Computed values

crystal; symmetry; method; mass-specific isochoric heat capacity at 298 K [kJ/(kg K)]
ordered Ba0.25Sr0.75S; #65; r2SCAN+rVV10; 0.359